First-principles data

## Ti2V2O7 [P1, triclinic]
r²SCAN+U shifted to the HSE06 gap results
refractive index at 589 nm (at 47° from b): 2.19
refractive index at 589 nm (at 44° from a): 2.45
refractive index at 589 nm (at 31° from c): 4.34

## Cs3AcU2Se6 [C2/m, monoclinic]
r²SCAN+rVV10 shifted to the HSE06 gap results
refractive index at 589 nm (along b): 1.87
refractive index at 589 nm (at 8° from a): 1.99
refractive index at 589 nm (nearly perpendicular to the ab plane): 2.24

## Rb3BiNp2Te6 [C2/m, monoclinic]
r²SCAN+rVV10 shifted to the HSE06 gap results
refractive index at 589 nm (nearly perpendicular to the ab plane): 2.65
refractive index at 589 nm (at 30° from a): 2.99
refractive index at 589 nm (at 30° from b): 3.24

## Tl3WBr2Cl6 [P-1, triclinic]
r²SCAN+U+rVV10 shifted to the HSE06 gap results
refractive index at 589 nm (perpendicular to the bc plane): 2.05
refractive index at 589 nm (at 3° from b): 2.23
refractive index at 589 nm (nearly perpendicular to the ab plane): 2.41

## TlPbSeCl [R3m]
r²SCAN shifted to the HSE06 gap + SOC results
refractive index at 589 nm (across c): 3.48
refractive index at 589 nm (along c): 3.41

## AlVO4 [P2/c, monoclinic]
r²SCAN shifted to the HSE06 gap results
refractive index at 589 nm (along b): 2.49
refractive index at 589 nm (at 33° from a): 2.76
refractive index at 589 nm (at 33° from c): 2.81

## Li3Y3USe8 [R-3m]
r²SCAN+rVV10 shifted to the HSE06 gap results
refractive index at 589 nm (across c): 2.61
refractive index at 589 nm (along c): 2.42

## Bi6MgO4(PO4)4 [P-1, triclinic]
r²SCAN shifted to the HSE06 gap + SOC results
refractive index at 589 nm (at 33° from a): 2.08
refractive index at 589 nm (at 49° from b): 2.13
refractive index at 589 nm (at 18° from c): 2.14

## K3Tl3CrBr8 [C2/m, monoclinic]
r²SCAN+U+rVV10 shifted to the HSE06 gap results
refractive index at 589 nm (at 15° from a): 1.79
refractive index at 589 nm (along b): 1.81
refractive index at 589 nm (at 20° from c): 1.85

## Cs2WI2Cl4 [I4/mmm, tetragonal]
r²SCAN+U+rVV10 shifted to the HSE06 gap results
refractive index at 589 nm (across c): 2.05
refractive index at 589 nm (along c): 2.17

## BiTa3(PO4)6 [R3, rhombohedral]
r²SCAN shifted to the HSE06 gap results
refractive index at 589 nm (across c): 1.79
refractive index at 589 nm (along c): 1.78

## NaSbS2 [C2/m, monoclinic]
r²SCAN shifted to the HSE06 gap results
refractive index at 589 nm (along b): 2.06
refractive index at 589 nm (nearly perpendicular to the ab plane): 2.87
refractive index at 589 nm (at 5° from a): 3.36

## Na2PbHgCl6 [R3, rhombohedral]
r²SCAN+rVV10 shifted to the HSE06 gap results
refractive index at 589 nm (across c): 1.96
refractive index at 589 nm (along c): 1.95

## CaV2O6 [C2/m, monoclinic]
r²SCAN shifted to the HSE06 gap results
refractive index at 589 nm (along b): 2.00
refractive index at 589 nm (along c): 2.02
refractive index at 589 nm (perpendicular to the bc plane): 2.12

## CaSc2HfO6 [R3, rhombohedral]
r²SCAN shifted to the HSE06 gap results
refractive index at 589 nm (across c): 2.00
refractive index at 589 nm (along c): 1.94

## La2(SeO3)3 [P-1, triclinic]
r²SCAN shifted to the HSE06 gap results
refractive index at 589 nm (at 42° from b): 1.82
refractive index at 589 nm (at 4° from a): 1.88
refractive index at 589 nm (at 50° from c): 1.96

## BNH3F3 [Pbca, orthorhombic]
r²SCAN+rVV10 shifted to the HSE06 gap results
refractive index at 589 nm (along a): 1.40
refractive index at 589 nm (along b): 1.39
refractive index at 589 nm (along c): 1.40

## Rb2LiBaBr5 [Cmc21, orthorhombic]
r²SCAN+rVV10 shifted to the HSE06 gap results
refractive index at 589 nm (along a): 1.73
refractive index at 589 nm (along b): 1.73
refractive index at 589 nm (along c): 1.71

## Li4Y3NpTe8 [R-3m, rhombohedral]
r²SCAN+rVV10 shifted to the HSE06 gap results
refractive index at 589 nm (across c): 3.29
refractive index at 589 nm (along c): 2.93

## Tl4HgF4 [I4/m, tetragonal]
r²SCAN+rVV10 shifted to the HSE06 gap results
refractive index at 589 nm (across c): 2.41
refractive index at 589 nm (along c): 2.48

## AcScTeO6 [P312, trigonal]
r²SCAN shifted to the HSE06 gap results
refractive index at 589 nm (across c): 1.90
refractive index at 589 nm (along c): 1.86

## TlY(SO4)2 [C2/m, monoclinic]
r²SCAN shifted to the HSE06 gap + SOC results
refractive index at 589 nm (at 7° from a): 1.64
refractive index at 589 nm (along b): 1.65
refractive index at 589 nm (nearly perpendicular to the ab plane): 1.67

## K3NaSn2O6 [C2/m, monoclinic]
r²SCAN shifted to the HSE06 gap results
refractive index at 589 nm (perpendicular to the ab plane): 1.79
refractive index at 589 nm (along b): 1.83
refractive index at 589 nm (along a): 1.83

## NH4AuWSe4 [I-4, tetragonal]
r²SCAN+rVV10 shifted to the HSE06 gap results
refractive index at 589 nm (across c): 4.41
refractive index at 589 nm (along c): 4.29